First-principles data

Crystal, Space group, Theory, Result
InBr, Cmcm, DFT-PBE, unit cell volume 266.5 Å³; number of atoms in the cell 8
Mg2Ta2O5, P-1, DFT-r2SCAN, unit cell volume 604.3 Å³; number of formula units Z 6